Simulation summary

[PET-OMAD-S (machine-learned potential)] Ag3ZnAl6 [P-3m1] (remark: doubtful: the cell is unstable against strain in DFT): C44 = 18.72 GPa, Poisson's ratio from the Hill-averaged bulk and shear moduli = 0.375, longitudinal sound velocity vl (polycrystalline) = 4.785 km/s, transverse elastic wave velocity in the polycrystal = 2.143 km/s, Debye temperature from elastic constants = 285.4 K
[HSE06] glassy O-Sn (33.3 at.% Sn, balance O), N substitutional on O (remark: this method missed its lab check; a learned potential made the glass): trap level σ over sites (vertical transition -1 → 0, energies from Ev) = 0.29 eV
[r2SCAN] Ag₂Cr₂TiSe₆ [P3̄1m, no. 162]: mn* parallel to the (001) plane = 1.3 m0, me*[001] = 6.7 m0
[PBEsol] Li₂H₄O₂BrI [Pmm2, no. 25], -0.5% uniaxial strain along [001]: min. optical phonon freq. at Γ (imag. as negative) = 44.12 1/cm, ⟨ε∞⟩ = 3.289, static refractive index n(0) averaged over directions = 1.814
[r²SCAN+rVV10 with HSE06 band edges] C₆H₄CsNO₃ [P2₁/c, no. 14], C vacancy, site 4e at 0.49 0.0 0.66 (remark: further charges may be stable): number of unpaired electrons in the +1 charge state = 1, number of unpaired electrons in the 0 charge state = 0.00
[r2SCAN] BiMn₇O₁₂ [Im3̄, no. 204]: density of states at the Fermi energy including spin-orbit interaction = 0.16 per eV per atom
[HSE06] Fe₂ZnAl [I4/mmm, no. 139], spins ferromagnetic: calculated energy gap = 0.00 eV
[HSE06] BiMnGaO₅ [Pbam, no. 55]: calculated energy gap = 2.22 eV
[MS2] titanite-type CaSi₂O₅: isotropic shear modulus = 71.6 GPa, isotropic Young's modulus = 189 GPa, Poisson's ratio (polycrystalline average) = 0.322, C11 = 269 GPa, C12 = 89.1 GPa, C13 = 94.3 GPa
[rMS-RPBEl] Bi₂S₂Se(100) [Immm, no. 71], 12.2 Å film: valence band maximum below the vacuum level = 5.14 eV
[PBEsol] SrCuO₂ [Cmcm, no. 63]: volume per atom = 14.1 Å^3/atom
[r²SCAN+U] K₂PuCl₄F₂ [P1̄, no. 2]: 3p orbital population per K atom (occupied states) = 6.0, potassium 3p band centre (filled states only, valence band top at zero) = -11.42 eV, 6d orbital population per Pu atom (occupied states) = 1.4, plutonium 6d band centre (filled states only, valence band top at zero) = -2.64 eV, 5f orbital population per Pu atom (occupied states) = 4.7, plutonium 5f band centre (filled states only, valence band top at zero) = -1.53 eV
[r2SCAN] SrIn2F8 [C2/m]: volume per atom = 12.1 Å^3/atom
[HSE06] Ra₂InO₃Br [P4/nmm, no. 129]: calculated lowest direct bandgap = 3.31 eV, calculated electronic band gap Eg with SOC included = 2.85 eV, calculated minimum vertical band gap in the presence of SOC = 3.13 eV
[r2SCAN] Ca₃Au₃Ga₂ [Cmcm, no. 63]: worst-axis resistivity scaling figure of merit ρ0 × λ = 41.3 ×10⁻¹⁶ Ω m²
[r2SCAN] Sc₄PtCu₂Zn [R3̄m, no. 166]: 3d orbital population per Sc atom (occupied states) = 2.0, occupied Sc 3d band center relative to the Fermi level = -2.09 eV, 5d orbital population per Pt atom (occupied states) = 9.0, occupied Pt 5d band center relative to the Fermi level = -4.05 eV, 3d orbital population per Cu atom (occupied states) = 9.7, occupied Cu 3d band center relative to the Fermi level = -3.24 eV